Simulation summary

- Cu$_3$(AsF$_6$)F$_6$(100) surface in Im$\bar{3}$m, terminated by half a layer of F over F: r2SCAN meta-GGA half the trace of the surface stress tensor (tensile positive) 1.0 N/m
- Mn$_3$C$_2$(01$\bar{1}$2) surface in R$\bar{3}$c, terminated by Mn over C: r2SCAN meta-GGA half the trace of the surface stress tensor (tensile positive) 3.3 N/m
- hocartite (Ag$_2$FeSnS$_4$), (001) face, terminated by half a layer of Ag over 2 S, pattern: 1 of 2 that end so: r2SCAN meta-GGA half the trace of the surface stress tensor (tensile positive) -0.3 N/m
- Sc$_3$P$_2$(101) surface in Pnma, terminated by Sc over Sc and ScP$_2$: r2SCAN meta-GGA half the trace of the surface stress tensor (tensile positive) 0.7 N/m
- Li2Nd2Ge3 in Cmcm, (100) surface, ending in Li2Nd2Ge3 over Li2Nd2Ge3: r2SCAN meta-GGA half the trace of the surface stress tensor (tensile positive) 0.0 N/m
- Ba$_5$SrAu$_5$(101) surface in C2/m, terminated by Ba$_5$SrAu$_5$ over Ba$_5$SrAu$_5$: r2SCAN meta-GGA half the trace of the surface stress tensor (tensile positive) 0.3 N/m
- simple cubic Bi in Pm-3m, (110) surface, ending in half a plane of Bi over Bi: r2SCAN+rVV10 half the trace of the surface stress tensor (tensile positive) 0.2 N/m
- InF in P4/nmm, (101) surface, ending in F over In: r2SCAN+rVV10 half the trace of the surface stress tensor (tensile positive) 0.0 N/m
- ScRh$_3$Ga$_2$(11$\bar{2}$0) surface in P$\bar{3}$m1, terminated by ScRh$_3$Ga$_2$ over ScRh$_3$Ga$_2$: r2SCAN meta-GGA half the trace of the surface stress tensor (tensile positive) 3.7 N/m
- Sc$_3$AsSe$_2$(001) surface in Immm, terminated by Se over Sc: r2SCAN meta-GGA half the trace of the surface stress tensor (tensile positive) 1.0 N/m
- C$_9$H$_{10}$AgNO$_2$(001) surface in P2$_1$, terminated by H over H (out of CH), C (out of CH), H, C, C and CH: r2SCAN+rVV10 half the trace of the surface stress tensor (tensile positive) 0.1 N/m
- rhombohedral B$_{13}$C$_2$(10$\bar{1}$1) surface, terminated by half a layer of B over C: r2SCAN meta-GGA half the trace of the surface stress tensor (tensile positive) 1.0 N/m
- PtHg$_4$(110) surface in Im$\bar{3}$m, terminated by half a layer of Hg over PtHg$_2$: r2SCAN meta-GGA half the trace of the surface stress tensor (tensile positive) 0.2 N/m
- InGeSe$_3$(10$\bar{1}$2) surface in P$\bar{3}$1m, terminated by Se over Se, InGe, Se and Se: r2SCAN+rVV10 half the trace of the surface stress tensor (tensile positive) 0.3 N/m
- C$_{22}$H$_{20}$CuN$_4$O$_6$(110) surface in P$\bar{1}$, terminated by H (out of C$_2$H) over 2 H (out of C$_2$H$_3$), C (out of CH$_2$), H (out of OH$_2$), OH (out of OH$_2$), C, C, H, O, 2 H (out of CH$_2$), C$_2$H (out of C$_2$H$_3$), C$_2$H, 2 C (out of C$_2$H) and CN: r2SCAN+rVV10 half the trace of the surface stress tensor (tensile positive) -0.1 N/m
- Mg$_2$CrRh$_5$B$_2$(110) surface in P4/mbm, terminated by half a layer of Cr over MgRh$_2$: r2SCAN meta-GGA half the trace of the surface stress tensor (tensile positive) 2.2 N/m
- BaPtGa(110) surface in P2$_1$3, terminated by Ba over BaPtGa: r2SCAN meta-GGA half the trace of the surface stress tensor (tensile positive) 0.1 N/m
- BaGeSiS$_4$(10$\bar{1}$) surface in P2$_1$/m, terminated by S over Ba: r2SCAN+rVV10 half the trace of the surface stress tensor (tensile positive) 0.2 N/m
- TbZrSb(103) surface in I4/mmm, terminated by half a layer of Zr over Sb: r2SCAN+rVV10 half the trace of the surface stress tensor (tensile positive) 0.9 N/m
- C$_2$H$_7$N$_4$NaO$_2$(010) surface in Pnma, terminated by 2 H over O and H: r2SCAN+rVV10 half the trace of the surface stress tensor (tensile positive) 0.2 N/m
- Hf$_2$N$_2$S(10$\bar{1}$0) surface in P$\bar{3}$m1, terminated by half a layer of S over HfN: r2SCAN meta-GGA half the trace of the surface stress tensor (tensile positive) 0.4 N/m
- SrTiO$_3$ (strontium titanium oxide) in Imma, (121) face, terminated by O over SrTiO: r2SCAN meta-GGA half the trace of the surface stress tensor (tensile positive) -0.1 N/m
- YbGa2Al2 in I4/mmm, (103) surface, ending in Al over Ga: r2SCAN meta-GGA half the trace of the surface stress tensor (tensile positive) 2.0 N/m
- IrP3O9 in P-1, (010) surface, ending in half a plane of O over half a plane of Ir, half a plane of O and O: r2SCAN meta-GGA half the trace of the surface stress tensor (tensile positive) 0.0 N/m